| Compound | Space group | Functional | Result |
|---|---|---|---|
| Hf2Ni3Cu4Cd2Zn | P6_3mc | r²SCAN | ΔEf -0.2 eV atom⁻¹ |
| CuAu2Al2 | Pmmn | r²SCAN | bulk resistivity times mean free path along the axis where the product is largest 13.6 ×10⁻¹⁶ Ω m² |